First-principles data

- Sb3ScSe3Te3 (space group #8), neutral Te monovacancy (site 1 of 3), 30-atom supercell, referenced to the pure elements: DFT (LDA) (remark: doubtful: it includes the strain energy of another functional's geometry) formation enthalpy 1.53 eV
- A15 Cr3Ge: SevenNet-0 (machine-learned potential) atomic volume 12.0 Å^3/atom
- Mg5Se4Te (space group #119): r2SCAN+rVV10 and r2SCAN largest longitudinal component of the piezoelectric stress tensor in any direction 0.26 C/m², largest longitudinal piezoelectric charge coefficient 5.5 pC/N, maximum shear piezoelectric charge constant 9.8 pC/N, abs(dh) 0.0 pC/N, largest longitudinal piezoelectric voltage constant 88.4 mV m/N, highest thickness coupling coefficient k_t² 1.4 %
- Ni2O3 (space group Fddd): r2SCAN+U maximum local magnetic moment 1.61 μB, saturation magnetization 0.00 T, energy of the lowest non-ferromagnetic order relative to the ferromagnetic state -20 meV per magnetic atom
- K4Sm3NpS8 (space group R-3m): r2SCAN+rVV10 atomic volume 26.7 Å^3/atom
- BLaPt2 (space group #180): PBEsol with spin–orbit coupling λep 0.34, percentage of the electron-phonon coupling constant λ from the three lowest branches 22 %, Tc 0.00 K, anisotropic superconducting transition temperature 0.00 K, renormalized Sommerfeld coefficient γ0(1 + λep) 3.9 mJ/(K² mol of formula units), D(EF) including both spins 0.31 per eV per atom
- La4Ru2Sn (space group #9): DFT-r2SCAN electronic density of states N(EF) with SO coupling 0.33 per eV per atom
- TaV4W4 (space group #139): DFT-r2SCAN formation enthalpy -0.05 eV/atom